{"compound": "Ni15Zn4Ga", "space_group": "P4/mmm", "method": "DFT (r2SCAN)", "energy above hull [meV/atom]": 18, "cohesive energy [eV/atom]": 4.06, "states at Fermi level [per eV per atom]": 0.63, "unenhanced Sommerfeld coefficient [mJ/(mol K²)]": 29.6, "density [g/cm³]": 9.12}
{"compound": "Ba3CaPdO6", "space_group": "R-3c", "method": "DFT (r2SCAN)", "vibrational entropy (50 K) [J/(mol K)]": 23, "vibrational entropy (100 K) [J/(mol K)]": 78, "vibrational entropy (200 K) [J/(mol K)]": 186, "vibrational entropy (298 K) [J/(mol K)]": 272, "vibrational entropy (600 K) [J/(mol K)]": 447, "vibrational entropy (1000 K) [J/(mol K)]": 583}